Simulation summary

r²SCAN+rVV10 with HSE06 band edges predicts that a vacant Pt site in 1T-PtS2 (growth conditions giving the lowest defect formation energy) (remark: further charges may be stable) has a defect formation energy ΔHD,q (q = +2, EF = EV) of 2.78 eV, a defect formation energy ΔHD,q (q = +1, EF = EV) of 3.19 eV, a defect formation energy ΔHD,q (q = 0, EF = EV) of 2.87 eV, a defect formation energy ΔHD,q (q = -1, EF = EV) of 3.76 eV, a defect formation energy ΔHD,q (q = -2, EF = EV) of 4.61 eV and a defect formation energy ΔHD,q (q = -3, EF = EV) of 5.84 eV.

r²SCAN with HSE06 band edges gives B incorporated on the Li sublattice in ferroelectric LiNbO3 (growth conditions giving the lowest defect formation energy) (remark: further charges may be stable) a defect formation energy ΔHD,q (q = +2, EF = EV) of -6.41 eV and a defect formation energy ΔHD,q (q = +1, EF = EV) of -2.27 eV.

r²SCAN with HSE06 band edges gives Zr vacancy in Ba4Zr3TiO12 in I4mm (site 2a at 0 0 0.25, in the growth that favours it most) (remark: By its imaginary polar vibration the perfect crystal would distort at 0 K, and these numbers are for the undistorted form) a defect formation energy ΔHD,q (q = -4, EF = EV) of 10.60 eV.

r²SCAN with HSE06 band edges gives As on Si's site in X2-Lu2SiO5 in C2/c (in the growth that favours it most) a defect formation energy ΔHD,q (q = +1, EF = EV) of -2.40 eV, a defect formation energy ΔHD,q (q = 0, EF = EV) of 2.02 eV, a defect formation energy ΔHD,q (q = -1, EF = EV) of 5.59 eV, a defect formation energy ΔHD,q (q = -2, EF = EV) of 11.25 eV and a defect formation energy ΔHD,q (q = -3, EF = EV) of 16.27 eV.

r²SCAN+rVV10 with HSE06 band edges gives As incorporated on the P sublattice in AgP15 (silver phosphide) in #2 (Wyckoff 2i, x = 0.37, y = 0.55, z = 0.63, growth conditions giving the defect its lowest formation energy) a defect formation energy ΔHD,q (q = +1, EF = EV) of 0.20 eV and a defect formation energy ΔHD,q (q = 0, EF = EV) of 0.03 eV.

r²SCAN+rVV10 with HSE06 band edges gives a vacant Te site in Cd2ZnTe3 (cadmium zinc telluride) in #9 (4a site (0.14, 0.08, 0.38), most favorable growth conditions for the defect) (remark: further charges may be stable) a defect formation energy ΔHD,q (q = +2, EF = EV) of 0.42 eV, a defect formation energy ΔHD,q (q = +1, EF = EV) of 1.57 eV, a defect formation energy ΔHD,q (q = 0, EF = EV) of 1.83 eV, a defect formation energy ΔHD,q (q = -1, EF = EV) of 3.27 eV, a defect formation energy ΔHD,q (q = -2, EF = EV) of 4.69 eV and a defect formation energy ΔHD,q (q = -3, EF = EV) of 7.21 eV.

r²SCAN with HSE06 band edges predicts that Ti incorporated on the Ta sublattice in double perovskite Sr2InTaO6 (growth conditions giving the lowest defect formation energy) (remark: further charges may be stable) has a defect formation energy ΔHD,q (q = +1, EF = EV) of 0.61 eV, a defect formation energy ΔHD,q (q = 0, EF = EV) of 1.46 eV, a defect formation energy ΔHD,q (q = -1, EF = EV) of 2.64 eV and a defect formation energy ΔHD,q (q = -2, EF = EV) of 8.12 eV.

r²SCAN with HSE06 band edges predicts that a vacant Mo site in monoclinic double perovskite Sr2CaMoO6 (growth conditions giving the lowest defect formation energy) has a defect formation energy ΔHD,q (q = -2, EF = EV) of 11.59 eV, a defect formation energy ΔHD,q (q = -3, EF = EV) of 14.84 eV, a defect formation energy ΔHD,q (q = -4, EF = EV) of 17.79 eV, a defect formation energy ΔHD,q (q = -5, EF = EV) of 21.07 eV and a defect formation energy ΔHD,q (q = -6, EF = EV) of 24.13 eV.